First-principles data

According to DFT-LDA, tetragonal MoTi5Sb2 (space group P-4m2) has a conventional cell volume (Z = 1) of 130.9 Å³.
According to r2SCAN+rVV10, rhombohedral WTaCo2Te2 (space group R3m) has a conventional cell volume (hexagonal axes) of 376.2 Å³ and a number of atoms in the cell of 18.
According to MACE-MPA-0+D3(BJ) (machine-learned potential), tetragonal Sn5Zn3O8 (space group P4mm) has a unit-cell volume of 268.3 Å³ and a number of atoms in the cell of 16.
At the r²SCAN level, orthorhombic Co4Zr3Ge2Si2 (space group Immm) shows a cell volume of 314.9 Å³ and a number of atoms in the cell of 22.